DFT results

Calculations on ordered Li$_{2}$BeGe$_{0.5}$Si$_{0.5}$ [#187] with r²SCAN yield a net moment of 0.00 μB/atom. Calculations on Nd$_{5}$AgSe$_{8}$ [#82] with r²SCAN yield a density of 6.82 g/cm³ and an energy above competing phases of 23 meV/atom.